crystal & space group & case & functional & result \\
\hline
Ti2VMoSe8 & Cm, monoclinic & - & PBEsol+DMFT & largest lasting moment of a d shell in the paramagnet 0.819 μB; largest instantaneous moment of a d shell 1.910 μB; mass enhancement of the quasiparticles 1.537 \\
Fe2Co3Pt4 & C2/m & - & PBEsol+DMFT & largest lasting moment of a d shell in the paramagnet 2.549 μB; largest instantaneous moment of a d shell 2.795 μB \\
Mn2Ni3 & R-3m & -1.2% biaxial strain in the (10-10) plane & PBEsol+DMFT & largest lasting moment of a d shell in the paramagnet 0.574 μB; largest instantaneous moment of a d shell 2.123 μB; mass enhancement of the quasiparticles 1.788 \\
Ti6Bi2N & P-3m1, trigonal & - & PBEsol+DMFT & largest lasting moment of a d shell in the paramagnet 0.306 μB; largest instantaneous moment of a d shell 1.668 μB; mass enhancement of the quasiparticles 1.361 \\
ScPd4ZnGa2 & P4/mmm, tetragonal & P4/mmm order with 100% unlike pairs & PBEsol+DMFT & largest lasting moment of a d shell in the paramagnet 0.010 μB; largest instantaneous moment of a d shell 0.705 μB; mass enhancement of the quasiparticles 1.012 \\
CrIr7 & Fm-3m, cubic & +1.5% biaxial strain in the (111) plane & PBEsol+DMFT & largest lasting moment of a d shell in the paramagnet 1.487 μB; largest instantaneous moment of a d shell 2.522 μB; mass enhancement of the quasiparticles 1.669 \\
AuCo2Sn2 & Pmma, orthorhombic & - & PBEsol+DMFT & largest lasting moment of a d shell in the paramagnet 0.308 μB; largest instantaneous moment of a d shell 1.413 μB; mass enhancement of the quasiparticles 1.528 \\
LaFe & Cmcm, orthorhombic & on the lattice of LaPd & PBEsol+DMFT & largest lasting moment of a d shell in the paramagnet 1.934 μB; largest instantaneous moment of a d shell 2.442 μB; mass enhancement of the quasiparticles 3.772 \\
Mn2Fe4SiGe & P4/mmm, tetragonal & 1 + 1 superlattice & PBEsol+DMFT & largest lasting moment of a d shell in the paramagnet 2.356 μB; largest instantaneous moment of a d shell 2.851 μB \\
Mo3C2 & R-3c, rhombohedral & - & PBEsol+DMFT & largest lasting moment of a d shell in the paramagnet 0.114 μB; largest instantaneous moment of a d shell 1.738 μB; mass enhancement of the quasiparticles 1.106 \\
Tl2MnSiS4 & I-42m, tetragonal & - & PBEsol+DMFT & largest lasting moment of a d shell in the paramagnet 4.786 μB; largest instantaneous moment of a d shell 4.808 μB \\
LaFeCuAl5 & Imm2, orthorhombic & +6.75% shear strain between [001] and [010] & PBEsol+DMFT & largest lasting moment of a d shell in the paramagnet 0.524 μB; largest instantaneous moment of a d shell 1.739 μB; mass enhancement of the quasiparticles 1.363 \\
NbAuAl & I4mm, tetragonal & - & PBEsol+DMFT & largest lasting moment of a d shell in the paramagnet 0.118 μB; largest instantaneous moment of a d shell 1.743 μB; mass enhancement of the quasiparticles 1.101 \\
TiCoAl2 & Cmmm, orthorhombic & - & PBEsol+DMFT & largest lasting moment of a d shell in the paramagnet 0.329 μB; largest instantaneous moment of a d shell 1.671 μB; mass enhancement of the quasiparticles 1.407 \\
W3MoS5Se3 & P3m1, trigonal & - & PBEsol+DMFT & largest lasting moment of a d shell in the paramagnet 0.000 μB; largest instantaneous moment of a d shell 1.731 μB \\
Co3AlCu3 & Imm2, orthorhombic & - & PBEsol+DMFT & largest lasting moment of a d shell in the paramagnet 0.959 μB; largest instantaneous moment of a d shell 1.640 μB; mass enhancement of the quasiparticles 2.598 \\
Ni3Ga & Fm-3m, cubic & - & PBEsol+DMFT & largest lasting moment of a d shell in the paramagnet 0.211 μB; largest instantaneous moment of a d shell 1.019 μB; mass enhancement of the quasiparticles 1.622 \\
Fe2V2O7 & C2/c, monoclinic & - & PBEsol+DMFT & largest lasting moment of a d shell in the paramagnet 3.748 μB; largest instantaneous moment of a d shell 3.787 μB \\
CuSe & C2/m, monoclinic & - & PBEsol+DMFT & largest lasting moment of a d shell in the paramagnet 0.005 μB; largest instantaneous moment of a d shell 0.368 μB; mass enhancement of the quasiparticles 1.002 \\
SrNi2Ga2 & P4/nmm, tetragonal & - & PBEsol+DMFT & largest lasting moment of a d shell in the paramagnet 0.095 μB; largest instantaneous moment of a d shell 0.971 μB; mass enhancement of the quasiparticles 1.216 \\
MnCu & P4/mmm, tetragonal & on the lattice of MnPd & PBEsol+DMFT & largest lasting moment of a d shell in the paramagnet 3.829 μB; largest instantaneous moment of a d shell 3.913 μB \\
Ti2N & Pnnm, orthorhombic & on the lattice of Hf2N & PBEsol+DMFT & largest lasting moment of a d shell in the paramagnet 0.127 μB; largest instantaneous moment of a d shell 1.575 μB; mass enhancement of the quasiparticles 1.240 \\
CrPt6Sn & P4/mmm & - & PBEsol+DMFT & largest lasting moment of a d shell in the paramagnet 3.460 μB; largest instantaneous moment of a d shell 3.715 μB \\
RuIrCu (001) surface & P4/nmm, tetragonal & 10.8 Å film & PBEsol+DMFT & largest lasting moment of a d shell in the paramagnet 0.286 μB; largest instantaneous moment of a d shell 1.644 μB; mass enhancement of the quasiparticles 1.196 \\